compound, space group, functional, volume of the unit cell [Å³], number of atoms in the cell
triclinic Sr4MgV3O12, "P1, triclinic", PBE+U, 243.6, 20